Calculated properties

Task: estimate the DFT-r2SCAN result for La4Ir2F in Fd-3m.
Answer: C11 77.1 GPa, C12 41.3 GPa and C44 21.5 GPa

Q: What does DFT-r2SCAN give for V5W7 in C2/m, monoclinic?
A: The C46 is -2.6 GPa.